Calculated properties

With HSE06+D3, we obtain for Bi10Se3 in R-3m a unit-cell volume (hexagonal axes, Z = 3) of 1197 Å³.
With r²SCAN+rVV10, we obtain for GaIn2Sn in P4/mmm a unit-cell volume of 96.68 Å³ and a number of formula units Z of 1.
Calculations on In2N4ScY in P4/mmm with vdW-DF3-opt1 yield a conventional cell volume (Z = 1) of 102.7 Å³ and a volume per atom of 12.84 Å³.
With r²SCAN, we obtain for As3Li2Mg3 in I-4m2 a unit cell volume (Z = 2) of 345.8 Å³.
Calculations on Al2F2MgN2 in F-43m with GGA-PBE yield a cell volume of 633.8 Å³ and a number of atoms in the cell of 56.
With r²SCAN+rVV10, we obtain for Rb2Se in Pnma a unit cell volume of 452.6 Å³, a number of formula units Z of 4 and a volume per atom of 37.72 Å³.
With rigid-ion Morse (force field), we obtain for rhombohedral BaO3Ti in R3m (remark: doubtful) a cell volume (hexagonal axes, Z = 3) of 192.4 Å³ and a volume per atom of 12.83 Å³.
Calculations on BaIr7Th in R-3m with GGA-PBE yield a cell volume V (hexagonal axes, Z = 6) of 1018 Å³.
With r²SCAN, we obtain for TiCoCuAl in Pmmm a volume of the unit cell (Z = 1) of 51.18 Å³ and a volume per atom of 12.79 Å³.
Calculations on VRuCuAu in Pmmm with GGA-PBEsol yield a unit-cell volume (Z = 1) of 54.41 Å³ and a volume per atom of 13.60 Å³.
Calculations on AuLa2Mn3Si4 in P-4m2 with PET-OMat-S (machine-learned potential) yield a unit-cell volume of 177.9 Å³ and a number of formula units Z of 1.
With r²SCAN, we obtain for AgHg2InS4 in I-42m a conventional cell volume (16 atoms) of 405.0 Å³.
With Stillinger-Weber (force field), we obtain for Hg5Se4Te in R3m a volume of the conventional unit cell (hexagonal axes) of 875.8 Å³ and a number of formula units Z of 3.
Calculations on MgCdZn2S4 in Pm with RPBE+D3 yield a unit cell volume of 173.9 Å³, a number of formula units Z of 1 and a volume per atom of 21.74 Å³.
With r²SCAN, we obtain for Al2PtRu in Cmcm a unit-cell volume of 217.4 Å³ and a number of atoms in the cell of 16.
With r²SCAN+D3(BJ), we obtain for Ge3Hf3S2Se10 in Cm a unit-cell volume of 891.9 Å³ and a number of atoms in the cell of 36.
Calculations on Al2O6PbSn in P4/mmm with r²SCAN yield a cell volume (Z = 1) of 103.6 Å³.
Calculations on Be2S3Zn in P-4m2 with HSE06 yield a cell volume of 192.8 Å³ and a number of atoms in the cell of 12.
Calculations on CsLiNaS4Ta in I-4 with rSCAN yield a volume of the conventional unit cell of 444.8 Å³ and a number of atoms in the cell of 16.
Calculations on BaBrK3Se2 in P4/mmm with GGA-PBEsol yield a unit cell volume (Z = 1) of 274.4 Å³.
With r²SCAN+rVV10, we obtain for Br3Tc in Fddd a unit cell volume of 1669 Å³ and a number of atoms in the cell of 64.
Calculations on Al2Mo3Ti3 in R32 with GGA-PBEsol yield a unit cell volume (hexagonal axes, Z = 3) of 368.8 Å³.
With r²SCAN, we obtain for Cs3FH2 in Immm a volume of the unit cell (Z = 2) of 362.2 Å³.
Calculations on Hf2Zr2C3N in R-3m with PET-OMat-S (machine-learned potential) yield a unit cell volume (hexagonal axes, Z = 3) of 302.7 Å³.